1. Bi1 Ga1 In2 S6 in P2_1/m: AMSET without the carriers' screening of phonons (r²SCAN's bands fitted to HSE06's, with spin-orbit coupling) AMSET electron drift mobility at T = 900 K 3 cm² V⁻¹ s⁻¹, maximum n-type power factor at 900 K (AMSET) 3.0 μW/(cm K²), thermoelectric power from AMSET for 10¹⁹ electrons/cm³ at 900 K -432 μV/K, maximum n-type thermoelectric figure of merit at 900 K for an assumed κL 0.25, electron mobility μe at 900 K along the second-highest-mobility axis (AMSET) 1 cm² V⁻¹ s⁻¹, inverse electron lifetime due to polar phonons in the impurity-free crystal at 900 K 429.8 per ps